Computed values

r2SCAN+rVV10 with HSE06 band edges predicts that monoclinic BiVO₄(010) grown on Lu₂O₃(100) has a valence offset (film less substrate) of -0.141 eV and a conduction offset (film less substrate) of -2.72 eV.

r2SCAN+rVV10 with HSE06 band edges predicts that cubic GeTe(100) grown on CaIn₂P₂(101̄0) has a valence offset (film less substrate) of -0.55 eV and a conduction offset (film less substrate) of -1.41 eV.

r2SCAN+rVV10 with HSE06 band edges gives Fm-3m GeTe(111) on P-62m CaAgP(10-10) a valence offset (film less substrate) of -0.07 eV and a conduction offset (film less substrate) of 0.07 eV.

r2SCAN+rVV10 with HSE06 band edges predicts that P212121 As2O5(101) on I-42d AgAlS2(110) has a valence offset (film less substrate) of -2.64 eV and a conduction offset (film less substrate) of -2.04 eV.

r2SCAN+rVV10 with HSE06 band edges gives SnO(001) grown on ZrS₃(001) a valence offset (film less substrate) of 1.64 eV and a conduction offset (film less substrate) of -0.09 eV.

r2SCAN+rVV10 with HSE06 band edges predicts that BaI₂(101) grown on CsF(110) has a valence offset (film less substrate) of 2.27 eV and a conduction offset (film less substrate) of -1.18 eV.

r2SCAN+rVV10 with dielectric-dependent hybrid r2SCAN band edges gives Si₃Ge(112) [diamond structure (110)] grown on CuGaS₂(110) (remark: not checked against measurements) a valence offset (film less substrate) of 1.18 eV.

r2SCAN+rVV10 with HSE06 band edges gives Ba₂ZnN₂(001) grown on WSe₂(0001), lattice match 2 a valence offset (film less substrate) of 0.720 eV and a conduction offset (film less substrate) of 0.488 eV.

r2SCAN+rVV10 with HSE06 band edges gives F-43m TbNiSb(110) on F-43m GaSb(110) (remark: 4f levels left out) a valence offset (film less substrate) of 0.28 eV and a conduction offset (film less substrate) of 0.11 eV.

r2SCAN+rVV10 with HSE06 band edges predicts that SrO(100) grown on Bi₂SiO₅(110) has a valence offset (film less substrate) of 0.327 eV and a conduction offset (film less substrate) of 1.36 eV.

r2SCAN+rVV10 predicts that CdZnTe₂(100) [zincblende (110)] grown on GaSb(110) (remark: not checked against measurements) has a valence offset (film less substrate) of -0.63 eV and a conduction offset (film less substrate) of 0.19 eV.

r2SCAN+rVV10 with HSE06 band edges gives hexagonal MoS₂(0001) grown on La₂O₂Te(103) a valence offset (film less substrate) of -0.721 eV and a conduction offset (film less substrate) of -1.89 eV.